First-principles data

We ran r2SCAN meta-GGA on CoInSb (F-43m, #216) and found that its energy above the convex hull is 196 meV per atom, its cohesive energy is 3.19 eV per atom, its electronic DOS g(E_F) is 0.58 per eV per atom, its Sommerfeld parameter γ from the bare DOS at E_F is 4.08 mJ/(mol K²), its volumetric mass density is 8.37 g/cm3 and its heat of formation with spin-orbit effects included is 0.029 eV per atom. We ran r2SCAN meta-GGA on Zr2AlSi2 (C2/c, #15) and found that its energy above the convex hull is 22 meV per atom, its cohesive energy is 5.63 eV per atom, its electronic DOS g(E_F) is 0.42 per eV per atom, its Sommerfeld parameter γ from the bare DOS at E_F is 4.90 mJ/(mol K²) and its volumetric mass density is 5.19 g/cm3. When amorphous Hf59Si41 oxide is calculated with r2SCAN+rVV10 (remark: a learned potential made the glass), the phonon entropy S_ph (T = 300 K) is 2.15 k_B per atom and the ZPVE is 82.3 meV per atom. We ran r2SCAN meta-GGA on MnGaGe (P4/nmm, #129) and found that its phonon entropy S_ph(50 K) is 10.2 J/(mol K), its phonon entropy S_ph(100 K) is 36.0 J/(mol K), its phonon entropy S_ph(200 K) is 77.4 J/(mol K), its phonon entropy S_ph(298 K) is 105.0 J/(mol K), its phonon entropy S_ph(600 K) is 155.7 J/(mol K) and its phonon entropy S_ph(1000 K) is 193.8 J/(mol K).